Computed values

Calculations on conduction electrons in YAg2ScO4 (P-3m1, No. 164) with r2SCAN + spin-orbit coupling yield a Seebeck coefficient α for a doping density of 1e+18/cm³ at 600 K of -542 μV K⁻¹, a Seebeck coefficient α for a doping density of 1e+19/cm³ at 600 K of -345 μV K⁻¹ and a Seebeck coefficient α for a doping density of 1e+20/cm³ at 600 K of -161 μV K⁻¹.
With HSE06 + spin-orbit coupling, we obtain for conduction electrons in BaGa2SiS6 (P1, No. 1) a Seebeck coefficient α for a doping density of 1e+18/cm³ at 600 K of -509 μV K⁻¹, a Seebeck coefficient α for a doping density of 1e+19/cm³ at 600 K of -314 μV K⁻¹, a Seebeck coefficient α for a doping density of 1e+20/cm³ at 600 K of -150 μV K⁻¹ and a Seebeck coefficient α for a doping density of 1e+21/cm³ at 600 K of -74 μV K⁻¹.